AgCoF3 [Pnma] by r2SCAN+U → net moment 0.00 μB/atom
(C3H3N3)2(I2) [C2/m] by r2SCAN+D4 → net moment 0.00 μB/atom